DFT results

r2SCAN gives LuAlSnO5 (space group Pbam) a unit-cell volume of 363.8 Å³ and a number of atoms in the cell of 32.
r2SCAN+rVV10 gives LaPdSb (space group P63/mmc) a unit-cell volume of 151.1 Å³ and a number of atoms in the cell of 6.
PBE predicts that AlB2-type MnB2 (space group P6/mmm) has a unit-cell volume of 22.95 Å³, a number of atoms in the cell of 3 and a volume per atom of 7.650 Å³.
r2SCAN predicts that YNi4Cu8 (space group I4/mmm) has a unit-cell volume of 323.7 Å³ and a number of formula units Z of 2.
r2SCAN+rVV10 predicts that Ba2BiGaO6 (space group Fm-3m) has a unit-cell volume of 550.4 Å³ and a number of atoms in the cell of 40.
r2SCAN gives Y2NiPt2 (space group Immm) a unit-cell volume (10 atoms) of 197.7 Å³ and a volume per atom of 19.77 Å³.
OFR2 gives Al2Ge2Se3S (space group Fmm2) a unit-cell volume of 706.6 Å³ and a number of atoms in the cell of 32.
r2SCAN gives MgZn7S6Se2 (space group P3m1) a unit-cell volume of 331.5 Å³ and a number of formula units Z of 1.
r2SCAN gives LiBiGe2O6 (space group C2/c) a unit-cell volume (Z = 4) of 548.8 Å³.
r2SCAN+rVV10 gives PdSnSe4 (space group P2/m) a unit-cell volume of 138.7 Å³ and a number of atoms in the cell of 6.
PBE+D3(BJ) gives CdZn3SeSTe2 (space group Cm) a unit-cell volume of 419.2 Å³ and a number of formula units Z of 2.
r2SCAN gives LiScBi (space group F-43m) a unit-cell volume of 264.4 Å³, a number of atoms in the cell of 12 and a volume per atom of 22.03 Å³.
r2SCAN gives Sr2Au7Ga12 (space group P-3) a unit-cell volume (21 atoms) of 410.6 Å³.
r2SCAN gives PtSiSb (space group P213) a unit-cell volume of 236.3 Å³ and a number of atoms in the cell of 12.
HSE06 predicts that W3Si2 (space group P4/mbm) has a unit-cell volume (10 atoms) of 141.9 Å³ and a volume per atom of 14.19 Å³.
LDA predicts that GaTe (space group R3m) has a unit-cell volume (hexagonal axes, Z = 6) of 342.9 Å³.